Computed values

r²SCAN+rVV10 run on W₂NbTaS₄Se₄ (P6̄m2) finished: unit cell volume = 240.9 Å³, number of formula units Z = 1, volume per atom = 20.08 Å³
PBE run on La4Cu6MnS10 (P-1) finished: conventional cell volume = 409.7 Å³, number of formula units Z = 1
HSE06 run on TaMo2Ga (P4/mmm) finished: cell volume V (4 atoms) = 63.61 Å³, volume per atom = 15.90 Å³
PBEsol run on ZrCaSi₂O₇ (C2) finished: unit cell volume (22 atoms) = 272.4 Å³
r2SCAN run on MgTlH3 (Pm-3m) finished: unit cell volume = 64.80 Å³, number of atoms in the cell = 5
HSE06 run on PtNiF₆ (R3̄) finished: volume of the unit cell (hexagonal axes, 24 atoms) = 301.2 Å³
PET-OMat-S (machine-learned potential) run on SnNiP₂O₈ (C2/m) finished: cell volume V (Z = 2) = 280.3 Å³, volume per atom = 11.68 Å³
rVV10 run on Mg2TiRh4In (P4/mmm) finished: unit-cell volume = 125.7 Å³, number of formula units Z = 1, volume per atom = 15.72 Å³
PBE run on LuCaNa₃Se₄ (P4̄3m) finished: cell volume V = 276.1 Å³, number of formula units Z = 1, volume per atom = 30.68 Å³
r2SCAN run on Zn₂SiGeAs₄ (I4̄) finished: unit-cell volume = 352.1 Å³, number of formula units Z = 2
r²SCAN+U+rVV10 run on C₁₀H₂₀MnO₁₂ (P1̄) finished: unit cell volume = 363.3 Å³, number of formula units Z = 1
MS0 run on In2C3P6 (Cmmm) finished: unit-cell volume (Z = 2) = 463.5 Å³
r²SCAN+rVV10 run on SnGe₂Sb (P2₁/m) finished: volume of the unit cell (16 atoms) = 447.2 Å³
r2SCAN run on NbLiN₂ (I4₁/amd) finished: unit-cell volume (Z = 4) = 160.6 Å³, volume per atom = 10.04 Å³
r²SCAN+rVV10 run on germanium monotelluride (GeTe) (R3̄m) finished: unit cell volume (hexagonal axes) = 415.3 Å³, number of atoms in the cell = 12
r2SCAN run on Al₃PtTi₂ (P6₃/mmc) finished: unit cell volume = 188.3 Å³, number of formula units Z = 2, volume per atom = 15.69 Å³
r2SCAN run on In₂PtCu₃Ce₄ (Amm2) finished: volume of the conventional unit cell = 446.0 Å³, number of atoms in the cell = 20, volume per atom = 22.30 Å³
AM05 run on Pd3AuSn2 (P-3m1) finished: unit cell volume (Z = 1) = 101.0 Å³
r2SCAN run on PtFe₄Cr (F4̄3m) finished: unit cell volume = 308.9 Å³, number of atoms in the cell = 24, volume per atom = 12.87 Å³
MACE-MPA-0 (machine-learned potential) run on SiGe₅P₈ (Pm) finished: unit cell volume = 316.0 Å³, number of atoms in the cell = 14, volume per atom = 22.57 Å³
HSE06 run on Heusler AlPd₂Ti (Fm3̄m) finished: unit cell volume (16 atoms) = 239.0 Å³
HSE06 run on MgCdS2 (Cm) finished: cell volume V (16 atoms) = 384.5 Å³
PBE run on MgLi₇ (P6̄m2) finished: conventional cell volume (8 atoms) = 159.2 Å³, volume per atom = 19.90 Å³
r2SCAN run on antiperovskite AlY₃C finished: volume of the unit cell = 116.7 Å³, number of formula units Z = 1